1. K2CdO2 (Pbcn), Cd vacancy: r²SCAN with HSE06 band edges number of unpaired electrons (q = +1) 1, number of unpaired electrons (q = 0) 0.00, number of unpaired electrons (q = -1) 1, number of unpaired electrons (q = -2) 0.00
2. orthorhombic barium metasilicate, aluminum at the silicon position (AlSi): r²SCAN with HSE06 band edges number of unpaired electrons (q = +1) 0.00, number of unpaired electrons (q = 0) 1, number of unpaired electrons (q = -1) 0.00
3. 2H-copper scandium oxide, nitrogen at the oxygen position (NO): r²SCAN with HSE06 band edges (remark: further charges may be stable) number of unpaired electrons (q = 0) 1, number of unpaired electrons (q = -1) 0.00
4. wurtzite-derived Mg2SbN3, antisite antimony on the magnesium sublattice (SbMg): r²SCAN with HSE06 band edges (remark: further charges may be stable) number of unpaired electrons (q = +3) 0.00, number of unpaired electrons (q = +2) 1, number of unpaired electrons (q = +1) 0.00